Computed values

Ga2 S1 Te2 (Imm2, #44); HSE06; unit cell volume (10 atoms) 293.8 Å³
Ag1 Cl7 Cs2 (I4/mmm, #139); r2SCAN+D4; unit cell volume 611.4 Å³; number of atoms in the cell 20
IrCu2Ag (P4/nmm); r2SCAN; volume of the conventional unit cell (Z = 12) 650.9 Å³; volume per atom 13.56 Å³
Br7 Ca2 I1 Sr2 (Cm, #8); HSE06+D3(BJ); unit cell volume 823.2 Å³; number of formula units Z 2
Fe1 O6 Os1 Sr2 (P1̄, #2); r2SCAN; cell volume 253.2 Å³; number of atoms in the cell 20
Sr(OH)₂·2H₂O (Cm, #8); r2SCAN+rVV10; unit cell volume 222.4 Å³; number of formula units Z 2
TaNbCN (P31m); PET-OMAD-S (machine-learned potential); unit cell volume (12 atoms) 131.5 Å³; volume per atom 10.96 Å³
Br6 Cu1 Rb1 Sc1 (P1, #1); r2SCAN+rVV10; unit-cell volume (9 atoms) 283.0 Å³; volume per atom 31.44 Å³
MgS (magnesium sulfide) (P6₃mc, #186); LDA; unit-cell volume (Z = 6) 269.2 Å³
C1 Nb1 Si1 Ta1 (R3m, #160); PBE; unit-cell volume (hexagonal axes) 170.6 Å³; number of formula units Z 3; volume per atom 14.22 Å³
NaBiF4 (R-3m); r2SCAN+D3(BJ); unit-cell volume (hexagonal axes) 264.3 Å³; number of atoms in the cell 18
Ba4MgZr5O15 (Cmmm); PBE; unit cell volume (Z = 2) 741.5 Å³; volume per atom 14.83 Å³
Ag3 Cs1 O2 (P3̄m1, #164); revPBE; conventional cell volume (6 atoms) 181.3 Å³
N2 Ta3 Ti1 (P3m1, #156); PBEsol; unit cell volume 77.43 Å³; number of formula units Z 1
Ce1 F6 Mo1 (P312, #149); r2SCAN+U; unit cell volume 132.9 Å³; number of formula units Z 1; volume per atom 16.61 Å³
Ag1 La2 Pd3 (Pnma, #62); r2SCAN; unit cell volume 529.0 Å³; number of atoms in the cell 24; volume per atom 22.04 Å³
Al1 Ge1 Ta4 (I422, #97); r2SCAN; unit cell volume 202.1 Å³; number of formula units Z 2
baddeleyite (zirconia); PBEsol; volume of the unit cell (Z = 4) 139.8 Å³
Al1 Zn1 (R3̄m, #166); r2SCAN+D4; cell volume (hexagonal axes) 180.5 Å³; number of formula units Z 6
beta-tantalum (P4₂/mnm, #136); SevenNet-0 (machine-learned potential); unit cell volume (30 atoms) 561.5 Å³; volume per atom 18.72 Å³
LiCoCrO4 (C2/c); r2SCAN+U; unit-cell volume (Z = 4) 268.8 Å³; volume per atom 9.600 Å³
Ga2 Mg1 Se3 Te1 (P1, #1); LDA; volume of the unit cell (Z = 1) 181.4 Å³
SeO₂ (selenium dioxide) (P4₂/mbc, #135); r2SCAN+rVV10; unit cell volume (24 atoms) 347.5 Å³
Ba3 La1 O4 (I4/mmm, #139); r2SCAN; unit-cell volume 320.6 Å³; number of atoms in the cell 16
I1 Sb1 Sn2 (P3m1, #156); PBEsol; unit cell volume (4 atoms) 149.7 Å³
HfSSe (R3m); PBE; cell volume V (hexagonal axes, Z = 12) 894.9 Å³
S4 Sc1 Ta1 (P2/m, #10); LDA; cell volume 115.2 Å³; number of atoms in the cell 6
Cs1 Hf1 Hg1 Te3 (P1̄, #2); r2SCAN+rVV10; unit cell volume 437.3 Å³; number of atoms in the cell 12
Ca3Nb3Ir6Al2Zn (F222); MACE-MPA-0 (machine-learned potential); unit-cell volume 1168 Å³; number of formula units Z 4
Lu2 S2 Te1 (P3̄m1, #164); HSE06; conventional cell volume 126.9 Å³; number of formula units Z 1; volume per atom 25.38 Å³
SrNb₂O₆ (strontium metaniobate) (C2/m, #12); r2SCAN; unit cell volume 265.3 Å³; number of atoms in the cell 18; volume per atom 14.74 Å³
Al2 Co2 Mn2 Pt1 Rh1 (P4̄m2, #115); r2SCAN; volume of the conventional unit cell 103.2 Å³; number of formula units Z 1